Crystal, Space group, Case, Functional, Remark, Result
RbLiPuCl5, C2/c, -, r²SCAN+U, -, cell volume per atom 31.9 Å³ per atom
Cu2Sb-type manganese aluminum germanide, "P4/nmm, #129", -, DFT-r2SCAN, -, "single-axis rms displacement u_rms (Mn, 0 K) 0.040 angstrom; single-axis rms displacement u_rms (Al, 0 K) 0.052 angstrom; single-axis rms displacement u_rms (Ge, 0 K) 0.039 angstrom"
monoclinic BaGaH5, "P21, #4", -, DFT-r2SCAN, -, conduction-band effective mass 0.61 m₀
HfSnS3, Pnma, interstitial Hf, DFT-HSE06, further charges may be stable, (4+/3+) charge transition level above the VBM 0.87 eV; (4+/3+) charge transition level below the CBM 0.80 eV; (3+/2+) charge transition level above the VBM 1.13 eV; (3+/2+) charge transition level below the CBM 0.54 eV; (2+/+) charge transition level above the VBM 1.50 eV; (2+/+) charge transition level below the CBM 0.17 eV
trigonal InGeSb, "P3m1, #156", -, r²SCAN+rVV10, -, cell volume per atom 30.8 Å³ per atom
HoAlO3, Pnma, -, DFT-r2SCAN, -, strongest infrared line wavenumber 448 cm⁻¹; integrated molar absorption coefficient of the strongest IR band 701 km/mol; total infrared intensity 4079 km/mol; highest polar longitudinal optical phonon frequency 763 cm⁻¹
Sr3B2Se6, C2/c, at 600 K, r²SCAN+rVV10, -, "κL along a 0.74 W/m·K; κL,b 0.69 W/m·K; c-axis lattice thermal conductivity 0.61 W/m·K"
SrPd3O6, Cmmm, -, DFT-r2SCAN, -, mean vibrational frequency 365 cm⁻¹; Debye temperature from the mean phonon frequency 701 K; widest phononic band gap 0 cm⁻¹; zero-point vibrational energy (ZPVE) 67.9 meV per atom; mass-specific isochoric heat capacity at 298 K 0.376 J g⁻¹ K⁻¹
MgZnIn4O8, F-43m, -2.25% uniaxial strain along [111], DFT-r2SCAN, -, lattice parameter along the a axis 8.908 angstrom; theoretical density 6.364 g/cm³; average distance from each atom to its closest neighbor 2.060 angstrom; distance from oxygen to the closest atom in its first coordination shell 2.000 angstrom; maximum first-shell bond length around oxygen 2.182 angstrom; average strain perpendicular to the loading direction 0.663 %
triclinic PdSi3P2, "P1, #1", "As-on-Si substitution (site 6 of 6), 1 in every 18 substituted", DFT-r2SCAN, -, calculated energy gap between occupied and unoccupied states 0.000 eV
trigonal WMo2Te2Se4, "P3m1, #156", -, r²SCAN+SOC, "The undoped crystal's own electrons and holes change the coefficient by 10 μV/K or more up to 10¹⁹ per cm³ at 600 K and up to 10²⁰ at 900 K, and the second set's often at heavier doping and lower temperature too. Those values, of which some even have their sign reversed, hang on the gap, and on giving electrons and holes the same relaxation time. r2SCAN usually makes a gap too narrow. HSE06 gives these bands a gap of 0.69 eV", Seebeck coefficient along a at zero doping and T = 300 K -244 μV K⁻¹; Seebeck coefficient along a at zero doping and T = 600 K -160 μV K⁻¹; Seebeck coefficient along a at zero doping and T = 900 K -139 μV K⁻¹
Cd4Zn3S6Se, R3m, -, DFT-HSE06, -, heat of formation -0.82 eV/atom
orthorhombic NbVRh2Pt2Zn2, "C222, #21", -, DFT-HSE06, -, wavenumber of the lowest-lying optical phonon at the Brillouin zone centre (negative if imaginary) 93.09 cm⁻¹
Ac2ReO6, P21/c, -, DFT-r2SCAN, -, cell volume per atom 16.1 Å³ per atom
rhombohedral Pt4Hg, "R-3m, #166", -, DFT-PBEsol, -, N(E) within ~0.2 eV of EF 1.324 states/eV per atom
BaRu2Ga2C, P4/mmm, -, DFT-r2SCAN, -, mean net atomic charge of Ba from Bader analysis 1.18 e; mean net atomic charge of Ru from Bader analysis -0.11 e; mean net atomic charge of Ga from Bader analysis -0.02 e; mean net atomic charge of C from Bader analysis -0.93 e